DFT results

Compound	Case	Theory	Remark	Bilayer binding energy [J m-2]
Bi2Se2Te	freestanding sheet, two monolayers stacked with a 180° twist, selenium above tellurium	PBE+D3(BJ)	-	0.383
Y2Te2Se	sheet, two layers, parallel, Te over Te	r2SCAN+D3(BJ)-ATM	-	0.151
ScBiSe2Te	freestanding sheet, parallel bilayer, Te-on-Sc stacking	PET-OMAD-S+D3(BJ) (machine-learned potential)	-	0.711
PtTe2	freestanding sheet, 2L, θ = 180°, Te atop Te	PBE+D3(BJ)	-	0.271
InGaSeTe	freestanding sheet, parallel bilayer, Se-on-Ga stacking	PBE+D3(BJ)	-	0.305
Bi2Te3	sheet, two layers, turned 180°, Te over Te	RPBE+D3	-	0.157
PbI2	freestanding sheet, parallel bilayer, I-on-Pb stacking	PBE+D3(BJ)	-	0.186
BiSbSe2Te	freestanding sheet, 2L, θ = 180°, Se atop Se	DFT (LDA)	doubtful: it includes the strain energy of another functional's geometry	0.112
WSSe	sheet, two layers, parallel, S over Se	DFT (LDA)	-	0.080
WSeTe	freestanding sheet, bilayer, 0° twist, Te at the hollow site	PBE+D3(BJ)	-	0.587
ZrSSe	freestanding sheet, two monolayers stacked with a 180° twist, sulfur above zirconium	r2SCAN+rVV10	-	0.257
MoS2	freestanding sheet, parallel bilayer, S-on-S stacking	DFT (LDA)	-	0.124
GeC	freestanding sheet, two monolayers stacked with a 180° twist, carbon above germanium	rev-vdW-DF2	-	0.307
Zn2AsBr	freestanding sheet, 2L, θ = 180°, Br atop Br	DFT (LDA)	-	0.156
MoSeTe	freestanding sheet, two monolayers stacked with a 180° twist, selenium above molybdenum	PBE+D3(BJ)	-	0.573
MoSSe	freestanding sheet, bilayer, 180° twist, S above a hollow site	SevenNet-l3i5+D3(BJ) (machine-learned potential)	-	0.535
SnS2	freestanding sheet, parallel bilayer, S-on-Sn stacking	DFT (LDA)	-	0.147
BiSbSeTe2	sheet, two layers, turned 180°, Te over Sb	r2SCAN+D3(BJ)	-	0.307
TiSe2	freestanding sheet, 2L, θ = 180°, Se atop Se	PET-OMat-S+D3(BJ) (machine-learned potential)	-	0.294
InTe	freestanding sheet, bilayer, 180° twist, Te above a hollow site	DFT (LDA)	-	0.172
InSe	freestanding sheet, two monolayers stacked with a 180° twist, selenium above indium	PBE+D3	-	0.276
SnSSe	sheet, two layers, turned 180°, Se over S	PBEsol+D3	-	0.184
PbSe	freestanding sheet, bilayer, 180° twist, Pb above a hollow site	rev-vdW-DF2	-	0.284
GeBrI	freestanding sheet, parallel bilayer, I-on-Ge stacking	DFT (LDA)	-	0.141